Within r2SCAN+U, monoclinic F8 Mn1 Zn3 (Cm, monoclinic) is found to have a 1D u_rms(Zn) at 298 K of 0.109 angstrom, a 1D u_rms(Mn) at 298 K of 0.111 angstrom and a 1D u_rms(F) at 298 K of 0.147 angstrom.
orthorhombic O6 Os1 Pt1 Rb1 (Imma, orthorhombic) was studied in r2SCAN meta-GGA, where its plasma frequency equals 2.15 eV, its RMS Fermi velocity equals 2.57 ×10⁵ m/s, its resistivity–mean free path product (ρλ) equals 29.5 ×10⁻¹⁶ Ω m², its minimum plasma frequency equals 1.50 eV, its largest principal plasma frequency equals 2.72 eV and its ρλ along the most favorable axis equals 17.7 ×10⁻¹⁶ Ω m².
A Ti interstitial (Ti_i) in glassy LaAlO3 was studied in HSE06 hybrid DFT (remark: this method failed its lab check; a learned potential made the glass), where its σ of ε(+4/+3) − E_VBM over sites equals 0.29 eV, its σ of ε(+3/+2) − E_VBM over sites equals 0.41 eV, its σ of ε(+2/+1) − E_VBM over sites equals 0.19 eV, its σ of ε(+1/0) − E_VBM over sites equals 0.38 eV, its σ of ε(+3/+1) − E_VBM over sites equals 0.23 eV and its σ of ε(+2/0) − E_VBM over sites equals 0.15 eV.
Ba2ScPt7As3 (I-4m2) was studied in r2SCAN meta-GGA, where its absorption cross section per particle volume (C_abs/V) for a small sphere immersed in water, 400 to 700 nm equals 17 μm²/μm³ and its absorption cross section per particle volume (C_abs/V) for a small sphere immersed in water, 700 to 1350 nm equals 5.0 μm²/μm³.
Within a model fitted to full electron-phonon transport (PBEsol, on bands fitted to HSE06's, with spin-orbit coupling), orthorhombic Al2 Cu2 Se1 Te3 (Fmm2, orthorhombic) (carriers: electrons) is found to have a peak directionally averaged thermoelectric power factor for electrons, predicted by a model fit to full matrix elements of 14 μW/(cm K²).
Within HSE06 hybrid DFT, Na3GdCl6 (R-3) is found to have a calculated energy gap of 6.52 eV.
Within GGA-PBEsol, tetragonal Ca1 N4 Na1 (I41/amd, tetragonal) is found to have a net magnetic moment μ of 0.00 μB/atom.
orthorhombic La1 Sn2 (Cmmm, orthorhombic) was studied in r2SCAN meta-GGA, where its 1D u_rms(La) at 298 K equals 0.090 angstrom and its 1D u_rms(Sn) at 298 K equals 0.116 angstrom.
PdCu14Ge (Amm2) was studied in r2SCAN meta-GGA, where its formation energy per atom equals -0.02 eV atom⁻¹.
Lu on the Sr site (Lu_Sr) in B1 SrO (1 out of 16) was studied in WC (remark: doubtful: it includes the strain energy of another functional's geometry), where its substitutional energy equals 0.23 eV.
Within HSE06 hybrid DFT, monoclinic Na1 O4 Ta1 Tl2 (Cm, monoclinic) is found to have a calculated lowest direct bandgap of 4.047 eV.
Mg on the Bi site (Mg_Bi) (12-fold site) in monoclinic Bi5 In5 Sn2 (C2/m, monoclinic) (1 out of 15) was studied in HSE06 hybrid DFT (remark: doubtful: it relaxed to a cell whose proportions differ from the given one's by over 8%), where its substitutional energy equals -0.16 eV.
monoclinic Ag1 Na1 Pu1 S3 (P21/m, monoclinic) was studied in r2SCAN shifted to the HSE06 gap, where its long-wavelength refractive index equals 2.72, its clamped-ion dielectric permittivity ε(∞) equals 7.37, its optical constant n at 589 nm equals 2.46, its long-wavelength birefringence equals 0.762, its optical birefringence at 589 nm equals 0.323 and its optical absorption edge at 1 μm⁻¹ (direct transitions only) equals 1.25 eV.
Within HSE06 + spin-orbit coupling, conduction-band electrons in stibioclaudetite (SbAsO3) (P21/c, monoclinic) is found to have a maximum power factor divided by relaxation time at 300 K of 8.2 ×10¹⁰ W/(m K² s), a maximum power factor divided by relaxation time at 600 K of 19 ×10¹⁰ W/(m K² s) and a maximum power factor divided by relaxation time at 900 K of 27 ×10¹⁰ W/(m K² s).
Within r2SCAN meta-GGA, triclinic O13 P4 Sr3 (P-1, triclinic) (calculated at 300 K) is found to have a heat-carrier mean free path (median) of 3.2 nm, a κ-weighted median phonon speed of 2.2 km s⁻¹ and a τ_median of heat-conducting phonons of 1.7 ps.
Within r2SCAN meta-GGA, tetragonal Ti1 V5 W2 (I4/mmm, tetragonal) is found to have an a-axis length of 6.117 angstrom, a c-axis length of 6.111 angstrom, a ρ of 9.735 g cm⁻³ and a ⟨dNN⟩ of 2.648 angstrom.